## RhPt3Al6 (space group P3m1)
PBEsol results
volume of the conventional unit cell (10 atoms): 156.9 Å³
volume per atom: 15.69 Å³

## Nb2V3Tl (space group Amm2)
PBEsol results
cell volume V (12 atoms): 192.6 Å³
volume per atom: 16.05 Å³

## SrCuAs2 (space group P4/nmm)
PBE results
volume of the conventional unit cell (8 atoms): 176.6 Å³
volume per atom: 22.08 Å³

## Ga3Al2P5 (space group R3m)
PET-OMat-S (machine-learned potential) results
conventional cell volume (hexagonal axes): 626.2 Å³
number of formula units Z: 3

## Ba2TiSnO6 (space group Amm2)
r2SCAN results
volume of the conventional unit cell: 272.7 Å³
number of atoms in the cell: 20
volume per atom: 13.63 Å³

## TmCr5Ga7 (space group Imm2)
PBE results
cell volume: 389.5 Å³
number of formula units Z: 2
volume per atom: 14.98 Å³

## Rb2Ni3Se4 (space group Fmmm)
r2SCAN+rVV10 results
conventional cell volume (36 atoms): 863.6 Å³
volume per atom: 23.99 Å³

## HfZrIr2Sb2 (space group P-42m)
vdW-DF3-opt2 results
cell volume: 258.4 Å³
number of formula units Z: 2

## Se (space group C2/c)
r2SCAN+D3(BJ) results
cell volume (8 atoms): 232.3 Å³

## Ag2CdSI2 (space group Cmc21)
HSEsol results
unit-cell volume (Z = 4): 736.8 Å³

## ZrTiN2 (space group P-6m2)
PBE results
unit cell volume: 43.57 Å³
number of formula units Z: 1

## YSi2VO8 (space group I-4m2)
PBE results
unit cell volume (24 atoms): 261.7 Å³

## BaTe3 (space group P-421m)
r2SCAN results
unit cell volume: 289.7 Å³
number of formula units Z: 2

## Cu2AgVTe4 (space group P-42m)
TM results
conventional cell volume: 209.1 Å³
number of atoms in the cell: 8

## ordered Ba0.5Ca0.5ZrO3 (space group P4/mmm)
PBE results
cell volume V (10 atoms): 146.8 Å³

## NbAg7 (space group Fm-3m)
WC results
unit cell volume: 542.7 Å³
number of formula units Z: 4

## Cr3N2 (space group R-3m)
r2SCAN+rVV10 results
volume of the unit cell (hexagonal axes, Z = 3): 130.0 Å³
volume per atom: 8.668 Å³

## LaPr4GaH4 (space group P-3m1)
PBEsol results
unit cell volume: 214.5 Å³
number of formula units Z: 1
volume per atom: 21.45 Å³

## AgInTe2 (space group Pca21)
SevenNet-l3i5 (machine-learned potential) results
unit cell volume (Z = 4): 561.9 Å³

## BiInO4 (space group P2/c)
r2SCAN+rVV10 results
unit cell volume (12 atoms): 155.5 Å³

## MgIn4As4Se (space group R3m)
HSE06 results
cell volume (hexagonal axes, 30 atoms): 846.5 Å³

## defect chalcopyrite HgGa2S4 (space group I-4)
r2SCAN results
unit cell volume (14 atoms): 320.5 Å³

## Ni4Si (space group I4/m)
PET-OMAD-S (machine-learned potential) results
volume of the unit cell (Z = 2): 103.8 Å³

## CdSiSbAs (space group I212121)
MACE-MPA-0 (machine-learned potential) results
unit cell volume: 446.1 Å³
number of formula units Z: 4

## Si7Ge (space group I-42m)
HSE06 results
unit cell volume: 325.6 Å³
number of formula units Z: 2

## Y2Ga3N5 (space group Immm)
PBEsol results
unit cell volume (20 atoms): 232.3 Å³

## Y2Co2Ga (space group P4/mbm)
r2SCAN results
remark: doubtful: it relaxed to a cell whose proportions differ from the given one's by over 8%
unit cell volume (Z = 2): 191.7 Å³

## MgY2S3 (space group P-3m1)
r2SCAN results
cell volume V: 120.7 Å³
number of atoms in the cell: 6

## SrBiCoSbO6 (space group P21)
r2SCAN+U results
cell volume: 258.2 Å³
number of formula units Z: 2
volume per atom: 12.91 Å³

## LiNO3 (space group R-3c)
r2SCAN results
unit cell volume (hexagonal axes, Z = 6): 280.0 Å³

## ZnCd3TeSe2S (space group Cm)
Stillinger-Weber (force field) results
unit cell volume: 433.8 Å³
number of formula units Z: 2

## Zn2RhCu (space group P4mm)
r2SCAN results
unit cell volume: 52.29 Å³
number of formula units Z: 1